First-principles data

Ru2B3C [Fmm2] | DFT-r2SCAN | volume of the conventional unit cell 421.8 Å³ | number of formula units Z 8
NaLi2SbCl8 [P-1] | r²SCAN+rVV10 | cell volume V 299.0 Å³ | number of atoms in the cell 12 | volume per atom 24.92 Å³
CaMg2S3 [C2/m] | DFT-HSE06 | volume of the unit cell (Z = 4) 464.5 Å³
TaMnFeCo [F-43m] | DFT-r2SCAN | cell volume (16 atoms) 207.0 Å³
Cs2PbClBr5 [I4mm] | PET-OMAD-S+D3(BJ) (machine-learned potential) | unit-cell volume 580.0 Å³ | number of atoms in the cell 18
GeSe2 [P6_3mc] | rVV10 (remark: doubtful: it relaxed to a cell whose proportions differ from the given one's by over 8%) | unit cell volume 139.5 Å³ | number of formula units Z 2
InCl [P2_13] | r²SCAN+rVV10 | unit cell volume (Z = 4) 234.1 Å³
BN [F-43m] | DFT-r2SCAN | unit cell volume (Z = 4) 47.12 Å³
Ti4MoC4 [I4/m] | MACE-MPA-0 (machine-learned potential) | unit cell volume (18 atoms) 201.3 Å³
rhombohedral KNbO3 [R3m] | DFT-r2SCAN | cell volume (hexagonal axes, 15 atoms) 195.2 Å³
Zn2SeTe [P-4m2] | PET-OMat-S+D3(BJ) (machine-learned potential) | unit cell volume 101.6 Å³ | number of atoms in the cell 4
CuSbTe [C2/m] | r²SCAN+rVV10 | unit cell volume 306.0 Å³ | number of atoms in the cell 12
TaNbO4 [Pmmm] | MACE-MPA-0 (machine-learned potential) | unit cell volume (12 atoms) 145.6 Å³
B2 ScPt [Pm-3m] | DFT-r2SCAN | volume of the conventional unit cell 35.44 Å³ | number of atoms in the cell 2
Ca2La2Ir8As5P3 [Imm2] | DFT-r2SCAN | unit cell volume 748.4 Å³ | number of formula units Z 2 | volume per atom 18.71 Å³
PdSn [P2_13] | DFT-r2SCAN | volume of the conventional unit cell (Z = 4) 149.7 Å³